First-principles data

When RbNi4Sb2 in R-3m is calculated with Eliashberg theory (on r²SCAN's linear response, with PBEsol's spin-orbit correction), the Sommerfeld coefficient γ (r2SCAN, SOC-corrected where applicable) is 14.40 mJ/(mol K²), the anisotropic Migdal–Eliashberg critical temperature Tc (r²SCAN, SOC-corrected where applicable) is 0.0 K, the electron-phonon coupling strength is 0.30, the superconducting Tc within the isotropic approximation to Eliashberg theory is 0.0 K, the r2SCAN λ⟨ω²⟩ with spin-orbit correction where applied is 73 meV² and the logarithmic moment ω_log of the Eliashberg spectral function at the r2SCAN level, after any spin-orbit correction is 9.6 meV.
When rhombohedral Sc2AsTe in No. 166 is calculated with Eliashberg theory (on r²SCAN's linear response, with PBEsol's spin-orbit correction), the Sommerfeld coefficient γ (r2SCAN, SOC-corrected where applicable) is 5.67 mJ/(mol K²), the anisotropic Migdal–Eliashberg critical temperature Tc (r²SCAN, SOC-corrected where applicable) is 0.0 K, the electron-phonon coupling strength is 0.26, the isotropic Eliashberg Tc (r2SCAN, SOC-corrected where applicable) is 0.0 K, the r2SCAN λ⟨ω²⟩ with spin-orbit correction where applied is 123 meV² and the logarithmic moment ω_log of the Eliashberg spectral function at the r2SCAN level, after any spin-orbit correction is 19.5 meV.
We ran Eliashberg theory (on r²SCAN's linear response, with PBEsol's spin-orbit correction) on V3W5 in P4/mmm and found that its Sommerfeld coefficient γ (r2SCAN, SOC-corrected where applicable) is 10.26 mJ/(mol K²), its anisotropic Migdal–Eliashberg critical temperature Tc (r²SCAN, SOC-corrected where applicable) is 0.0 K, its electron-phonon coupling strength is 0.20, its isotropic Eliashberg Tc (r2SCAN, SOC-corrected where applicable) is 0.0 K, its r2SCAN λ⟨ω²⟩ with spin-orbit correction where applied is 136 meV² and its ω_log is 21.2 meV.
We ran r²SCAN with the coupling to phonons on orthorhombic Cu3YCa in No. 63 and found that its Sommerfeld coefficient γ (r2SCAN, SOC-corrected where applicable) is 11.90 mJ/(mol K²).
When cubic Ga12Ru in No. 229 is calculated with r²SCAN with the coupling to phonons, the Sommerfeld coefficient γ (r2SCAN, SOC-corrected where applicable) is 11.65 mJ/(mol K²).